crystal, symmetry, system, method, remark, highest optical phonon frequency at Γ [cm-1]
HgBeTe₂, Cm, -, r2SCAN+rVV10, without LO-TO splitting, 454
1T-hafnium ditelluride, -, -, LDA, without LO-TO splitting, 185
CoPdNi₄, F4̄3m, -, HSE06, "doubtful: the run may have ended in a false, metastable or unconverged electronic or spin state; without LO-TO splitting", 301
InPS₃, C2/m, -, PET-OMAD-S+D3(BJ) (machine-learned potential), without LO-TO splitting, 424
MnSc2O4, Fd-3m, -, r2SCAN+U, without LO-TO splitting, 629
CuRh₂O₄, I4₁/amd, -, r²SCAN, without LO-TO splitting, 568
K2Hf3O6(O2), P21/m, -, r2SCAN0, without LO-TO splitting, 976
ZrNb₂Si₂, P4/mbm, -, HSE06, without LO-TO splitting, 464
Sc₂Te, I4/mmm, -1.5% biaxial strain in the (001) plane, PBEsol, without LO-TO splitting, 299
Sn2PbSi, P3m1, at 3 GPa, r²SCAN, without LO-TO splitting, 430
MgZn4Se2Te3, R3m, +2% uniaxial strain along [1-100], SevenNet-l3i5 (machine-learned potential), without LO-TO splitting, 261
LaTiPt₂Zn, I4̄m2, +2.25% biaxial strain in the (100) plane, r²SCAN, without LO-TO splitting, 224
InAl₃P₄, P3m1, -, r²SCAN, without LO-TO splitting, 462
CuZnMnSnSe₄, I4̄, -, r2SCAN+rVV10, without LO-TO splitting, 221
CdGa4Sb4Se, R3m, -, r2SCAN+rVV10, without LO-TO splitting, 246
ZnCoON, P4/nmm, -, r²SCAN, without LO-TO splitting, 722